DFT results

tetragonal AgTmTe2, n-type conduction / HSE06 / S (300 K, doping 1e+18 cm⁻³): -509 μV/K / S (300 K, doping 1e+19 cm⁻³): -316 μV/K / S (300 K, doping 1e+20 cm⁻³): -142 μV/K / S (300 K, doping 1e+21 cm⁻³): -48 μV/K
MnI4 in P-1, Fe substituting for Mn, 1 in 6 / HSE06 / net μ_spin per cell: 17 μ_B / largest atomic spin magnetic moment: 4.045 μ_B
Zn0.18Ge0.05Te0.77O1.82 glass / r2SCAN+rVV10 (remark: a learned potential made the glass) / minimum thermal conductivity at room temperature (Cahill-Pohl model): 0.59 W/(m·K) / high-temperature limit of the Cahill-Pohl minimum thermal conductivity: 0.61 W/(m·K) / longitudinal sound velocity vl: 3.23 km/s / transverse speed of sound: 1.80 km/s
Ga2MgTe2Se2 in C2, #5 / r2SCAN+rVV10 / elastic tensor component C11: 73.9 GPa / elastic tensor component C12: 31.0 GPa / elastic tensor component C13: 14.1 GPa / elastic tensor component C22: 49.1 GPa / elastic tensor component C23: 30.4 GPa / elastic tensor component C33: 55.4 GPa
AgIn in P-6m2 / r²SCAN / ρλ product along the least favorable axis: 11.9 ×10⁻¹⁶ Ω m²
silicon aluminum oxynitride glass (Al/(Si+Al) = 0.41, N/(N+O) = 0.4) / a learned potential / ρ: 2.785 g/cm^3 / total atomic number density: 83.091 atoms/nm³ / average cation CN: 4.109
Ir4MgSr2Sb3 in P-4m2, #115 / r²SCAN / interband imaginary permittivity ε″ at 3 eV: 9.1 / interband imaginary permittivity ε″ at 5 eV: 5.7
EuPbF7 in P2_1, #4 / r²SCAN / absolute difference between majority- and minority-spin VBM energies: 1.11 eV / opposite-spin conduction band edge above the CBM: 1.97 eV
ScLi2KI6 in R3, #146 / r2SCAN+rVV10 / dNN(Sc–I): 2.89 Å / dNN(Li–I): 2.90 Å / dNN(K–I): 3.33 Å
CH10AlFN2O6P2 in Cmcm, #63 / r2SCAN + SOC / spin splitting of the valence band: 0.00 meV / spin-splitting parameter α of the valence band: 0.00 eV Å / spin splitting ΔCB: 0.00 meV / CB spin-splitting coefficient α: 0.00 eV Å
Ca2CuO3 in Immm, Te substituting for Cu, 1 in 5 / HSE06 / density of states N(E) averaged over approximately EF ± 0.4 eV: 0.079 states/eV per atom
ZnYGe in P6_3/mmc, #194, neutral Vac_Y center, Wyckoff position 2b (0, 0, 0.25), in the Y-rich limit / r²SCAN / ΔEf without atomic relaxation: 3.89 eV
Fe3Ge2(0001) slab in R-3m, #166 / r²SCAN / surface energy per unit area: 1.40 J/m²
MnSbS3 in Pnma / r2SCAN+rVV10 / magnitude of the spin contribution to the manganese magnetic moment in the presence of SOC: 3.54 μ_B
Pmc21 InGaN2(100) [wurtzite (11-20)] on I-42d ZnSnP2(100) / r2SCAN+rVV10 with HSE06 band edges / ΔEv (InGaN2 relative to ZnSnP2): -1.18 eV / ΔEc (InGaN2 relative to ZnSnP2): -1.30 eV
ordered In0.5Ga0.5 in Pmmm, #47 / r²SCAN / interband imaginary permittivity ε″ at 0.5 eV: 96 / interband imaginary permittivity ε″ at 0.75 eV: 48 / interband imaginary permittivity ε″ at 1 eV: 44 / interband imaginary permittivity ε″ at 1.25 eV: 36 / interband imaginary permittivity ε″ at 1.5 eV: 36 / interband imaginary permittivity ε″ at 2 eV: 17
PbSnTl2Br6 in R3, #146 / r²SCAN (remark: without LO-TO splitting) / highest optical phonon frequency at Γ: 153 cm-1
V2UTl2S6 in C2/m, #12 / r²SCAN / magnitude of the spin contribution to the uranium magnetic moment in the presence of SOC: 1.49 μ_B / magnitude of the spin contribution to the vanadium magnetic moment in the presence of SOC: 1.91 μ_B / spin contribution to the total magnetic moment with SOC: 5.91 μB per formula unit
PH4Br in P4/nmm, #129, ultrathin sheet, number of layers: 2 / rVV10 / cleaving energy: 0.93 J/m²
CaV4O10 in Aem2, (102) surface, ending in half a plane of O over VO and O and, on the other side, ending in O over O, O, V, V, half a plane of O and O / r²SCAN / average surface energy of the two slab faces: 0.54 J/m² / average tensile surface stress (τ11 + τ22)/2: 0.2 N/m
TaRhZn2 in P4mm / r²SCAN / elastic tensor component C11: 233 GPa / elastic tensor component C12: 123 GPa / elastic tensor component C13: 132 GPa / elastic tensor component C33: 188 GPa / elastic tensor component C44: 99.1 GPa / elastic tensor component C66: 96.1 GPa
Pd9Sc2Ba in R-3m, #166 / r²SCAN / D(EF): 0.72 per eV per atom
TlSc2P in P6_3/mmc, #194 / r2SCAN+rVV10 / net spin moment: 0.00 μ_B/atom
P6_3/m Si3N4(11-20)/C2/m HgCdO2(010) heterostructure / r2SCAN+rVV10 with HSE06 band edges / ΔEv (Si3N4 relative to HgCdO2): 0.83 eV / ΔEc (Si3N4 relative to HgCdO2): 4.77 eV
Zr3Hf2S7Se3, Ti_Hf center (next to 2 S and 4 Se) in a sheet, 1 out of 4 / HSE06 / E_vac − E_CBM: 5.07 eV
Mo6WTa in P4/mmm, #123 / r²SCAN (remark: metallic, and in good metals electrons carry most of the heat) / B/G ratio: 2.15 / longitudinal wave velocity: 5.98 km/s / speed of sound (transverse waves): 3.21 km/s / average speed of sound: 3.58 km/s / Debye temperature θD: 424 K / minimal lattice thermal conductivity (k_min): 1.1 W/(m·K)
Ra2IBrF2 in P4mm / r2SCAN+rVV10 / dNN(Ra–F): 2.73 Å / dNN(Br–F): 3.50 Å / dNN(Ra–I): 3.60 Å
NaBrF2 in P6_3/mmc, #194 / GGA-PBEsol / lowest optical phonon frequency at Γ (imaginary shown as negative): -32.56 cm-1 / relative permittivity εr (electronic contribution, averaged over directions): 2.439 / orientationally averaged refractive index in the long-wavelength limit: 1.562
BiNiSe in P3m1 / r2SCAN+rVV10 / electric field gradient Vzz at Bi: 25.4 ×10²¹ V/m² / Bi quadrupolar asymmetry parameter ηQ: 0.00 / size of the Bi NMR quadrupolar coupling CQ: 259 MHz / Bi NQR frequency ν_NQR (highest line): 43.2 MHz / electric field gradient Vzz at Ni: 1.54 ×10²¹ V/m² / Ni quadrupolar asymmetry parameter ηQ: 0.00
CaNi4Ga6 in P-6m2 / r²SCAN / interband imaginary permittivity ε″ at 3 eV: 11 / interband imaginary permittivity ε″ at 5 eV: 8.4
SnCo in Pm-3m, #221, at the lattice parameters of CoAl / SevenNet-0 (machine-learned potential) / Hill shear modulus: 132.1 GPa / Young's modulus E in the Hill approximation: 358.9 GPa / elastic stiffness constant C11: 554.8 GPa / elastic stiffness constant C12: 354.8 GPa / elastic stiffness constant C44: 159.2 GPa / Poisson's ratio νH in the Hill approximation: 0.358
MoCu8Ag16P7Se32 in P1, #1 / r²SCAN / theoretical band gap: 0.23 eV